Calculated properties

Formula & Space group & Case & Theory & Remark & Result & measured \\
\hline
Nb-W-Mo compound NbWMo$_{2}$ & Immm, no. 71 & - & PBEsol+DMFT & - & electronic specific heat coefficient C$_{el}$/T 4.436 mJ/(mol K²) & - \\
CdO & P63mc & - & r2SCAN meta-GGA & - & S$_{vib}$ at 50 K 9.8 J/(mol K); S$_{vib}$ at 100 K 22.6 J/(mol K); S$_{vib}$ at 200 K 43.2 J/(mol K); S$_{vib}$ at 298 K 59.0 J/(mol K); S$_{vib}$ at 600 K 91.0 J/(mol K); S$_{vib}$ at 1000 K 115.8 J/(mol K) & CdO (Fm-3m): standard entropy = 55 J/(mol K) (298 K) \\
Ca2AuZn2 & C2/m & - & r2SCAN meta-GGA & - & ΔE$_{hull}$ 40 meV/atom; cohesive energy of the solid 2.60 eV atom⁻¹; D(E$_{F}$) 0.55 per eV per atom; Sommerfeld constant without mass enhancement 6.45 mJ/(mol K²); calculated density 5.84 g/cc; formation energy with SOC -0.504 eV atom⁻¹ & - \\
rhodium titanium germanide (Rh$_{2}$TiGe) & I4/mmm, no. 139 & - & r2SCAN meta-GGA & - & ΔE$_{hull}$ 0.0 meV/atom; cohesive energy of the solid 5.69 eV atom⁻¹; D(E$_{F}$) 0.28 per eV per atom; Sommerfeld constant without mass enhancement 2.64 mJ/(mol K²); calculated density 9.62 g/cc & - \\
yttrium nickel germanide (YNiGe$_{2}$) & Cmcm, no. 63 & - & r2SCAN meta-GGA & - & ΔE$_{hull}$ 0.0 meV/atom; cohesive energy of the solid 4.88 eV atom⁻¹; D(E$_{F}$) 0.40 per eV per atom; Sommerfeld constant without mass enhancement 3.72 mJ/(mol K²); calculated density 6.91 g/cc & - \\
Pd2AuIn2 & P4/mbm & - & r2SCAN meta-GGA & - & ΔE$_{hull}$ 39 meV/atom; cohesive energy of the solid 3.72 eV atom⁻¹; D(E$_{F}$) 0.34 per eV per atom; Sommerfeld constant without mass enhancement 4.00 mJ/(mol K²); calculated density 11.67 g/cc; formation energy with SOC -0.431 eV atom⁻¹ & - \\
Ni-Rh-Pd compound Ni$_{4}$RhPd$_{4}$ & I4/mmm, no. 139 & - & r2SCAN meta-GGA & - & ΔE$_{hull}$ 46 meV/atom; cohesive energy of the solid 4.46 eV atom⁻¹; D(E$_{F}$) 0.96 per eV per atom; Sommerfeld constant without mass enhancement 20.34 mJ/(mol K²); calculated density 10.77 g/cc & - \\
Si$_{18}$Sb$_{19}$Te$_{63}$ glass & - & - & r2SCAN+rVV10 & a learned potential made the glass & vibrational entropy at 300 K 5.46 k_B per atom; zero-point energy per atom 24.4 meV/atom & - \\
Ti-Ni-Au compound Ti$_{3}$Ni$_{2}$Au & P$\bar{3}$m1, no. 164 & - & r2SCAN meta-GGA & - & ΔE$_{hull}$ 48 meV/atom; cohesive energy of the solid 4.85 eV atom⁻¹; D(E$_{F}$) 0.60 per eV per atom; Sommerfeld constant without mass enhancement 8.46 mJ/(mol K²); calculated density 8.85 g/cc; formation energy with SOC -0.410 eV atom⁻¹ & - \\
copper gold germanide (Cu$_{6}$AuGe$_{2}$) & P$\bar{6}$2m, no. 189 & - & r2SCAN meta-GGA & - & ΔE$_{hull}$ 97 meV/atom; cohesive energy of the solid 3.76 eV atom⁻¹; D(E$_{F}$) 0.26 per eV per atom; Sommerfeld constant without mass enhancement 5.58 mJ/(mol K²); calculated density 9.99 g/cc; formation energy with SOC 0.074 eV atom⁻¹ & - \\
Sc-Ag-Ni-Ga compound ScAgNiGa & P6$_{3}$mc, no. 186 & - & PBEsol+DMFT & - & electronic specific heat coefficient C$_{el}$/T 6.356 mJ/(mol K²) & - \\
Ta2WTiC4 & I-4m2 & (100) surface, 4.4 Å film & PBEsol+DMFT & - & electronic specific heat coefficient C$_{el}$/T 6.808 mJ/(mol K²) & - \\
NbIr3 & P63/mmc & - & PBEsol+DMFT & - & electronic specific heat coefficient C$_{el}$/T 3.232 mJ/(mol K²) & - \\
Ag3PO4 & P-3m1 & - & r2SCAN, harmonic, at constant volume & - & C$_{V}$(298 K) from r2SCAN harmonic phonons 152.8 J/(mol K) & Ag3PO4 (P-43n): heat capacity = 37.5 cal/(mol K) (293 to 325 K, mean over temperature range) \\
Pt-Ni-Al compound PtNiAl$_{2}$ & Fm$\bar{3}$m, no. 225 & - & PBEsol+DMFT & - & electronic specific heat coefficient C$_{el}$/T 3.824 mJ/(mol K²) & - \\
Sr$_{8}$As$_{3}$P$_{2}$ & Cmmm, no. 65 & - & r2SCAN+rVV10 & - & ΔE$_{hull}$ 102 meV/atom; cohesive energy of the solid 3.63 eV atom⁻¹; D(E$_{F}$) 0.18 per eV per atom; Sommerfeld constant without mass enhancement 5.6 mJ/(mol K²); calculated density 3.96 g/cc & - \\